First-principles data

According to r²SCAN, Sc2SbSe in No. 166 has an average QTAIM charge of Sc of 1.59 e, an average QTAIM charge of Sb of -1.64 e and an average QTAIM charge of Se of -1.53 e.

According to HSE06, boron carbide in No. 8 has a high-frequency relative permittivity of 6.50, a RI of 2.55, an optical birefringence of 0.036, a reflectivity below the band gap of 0.191 and an optical polarizability of 5.58 Å³ per formula unit. When B4C (R-3m) is measured, the refractive index is 3.19 (at 18500 nm).

At the r²SCAN level, the (110) facet of NiCo3Fe3 in No. 107 (d_slab = 5.2 Å) shows a magnetic moment of 2.20 μB per atom.

According to r2SCAN+rVV10 with HSE06 band edges, Pt3Sn(111) on CaWO4(112) (scheelite structure) has a Φ_Bn of 1.87 eV.

At the r²SCAN level, SnCa3H2 in No. 63 shows a specific heat c_v at 298 K of 0.437 J/(g K).

According to r²SCAN, V2Ta3B6 in No. 65 has a calculated band gap E_g of 0.00 eV.

At the r2SCAN+U+rVV10 level, a neutral O vacancy in MoO(PO4) in P4/n (site 2c at 0.25 0.25 0.71, O-rich) shows a total magnetic moment change ΔM of 2 Bohr magnetons.

According to r2SCAN+U, the (011) facet of FeMnBaF7 in No. 14 (terminated by F over F, half a plane of F and BaFeF) has a sphere-integrated magnetisation of the outermost iron atoms of 3.99 Bohr magnetons and a sphere-integrated magnetisation of the outermost manganese atoms of 4.10 Bohr magnetons.

According to r²SCAN, Pd6In2Bi in P-62m has a Pd 4d partial density of states at the Fermi level per eV per Pd atom of 0.25, an In 5s partial density of states at the Fermi level per eV per In atom of 0.11, an In 5p partial density of states at the Fermi level per eV per In atom of 0.33, a Bi 6s partial density of states at the Fermi level per eV per Bi atom of 0.070 and a Bi 6p partial density of states at the Fermi level per eV per Bi atom of 0.47.

According to r2SCAN+DMFT at 600 K with a fixed double counting, paramagnetic, Sn2Rh2FeTi2 in No. 115 (double counting: fixed, bands: r2scan, kelvin: 600) has a DMFT spectral gap in the paramagnetic state of 0.0 eV, a largest persistent on-site moment along one axis in the paramagnetic DMFT solution of 0.82 Bohr magnetons and a maximum instantaneous local moment along a single axis (DMFT) of 1.81 Bohr magnetons.

According to r²SCAN, Sn4Pd3Ca2 in No. 64 has a lightness (L*) of 82, an a* coordinate in CIELAB color space of -2, a CIELAB b* of 9 and a colour coordinate C* (CIELAB) of 10.

According to r2SCAN with HSE06 band edges, the point defect O(i) in Ga6Ba2O11 in No. 58 (growth conditions giving the lowest defect formation energy) (remark: further charges may be stable) has a defect formation energy of the 0 charge state for E_F at the valence band edge of 2.04 eV, a defect formation energy of the -1 charge state for E_F at the valence band edge of 4.85 eV and a defect formation energy of the -2 charge state for E_F at the valence band edge of 7.25 eV.

According to r2SCAN+rVV10, Ta3Se4 in No. 148 has a calculated band gap E_g of 0.00 eV.

According to HSE06, Hf on Zr's site next to a vacancy of Zr in monoclinic ZrO2 in P21/c (remark: the host may rearrange around Hf_Zr–v_Zr(-1); Hf_Zr–v_Zr can rearrange into a lower defect) has a metastable ε(-/2-) − E_v of 2.11 eV and a metastable E_c − ε(-/2-) of 3.10 eV.

At the r²SCAN level, WTiB in No. 63 shows a mean Ti Bader volume of 8.8 Å3, a mean W Bader volume of 17.6 Å3 and a mean B Bader volume of 10.3 Å3.

At the r2SCAN+U level, Sr2ErMoO6 in P21/c shows a Curie point with 4f moments omitted of 15 K, a molecular-field ordering temperature without the contribution of the 4f moments of 23 K, a paramagnetic Curie temperature θ_p with 4f moments omitted of 23 K, a magnon bandwidth of 32 meV, a spin-wave stiffness constant D of 40 meV Å² and an exchange stiffness coefficient of 0.12 pJ/m.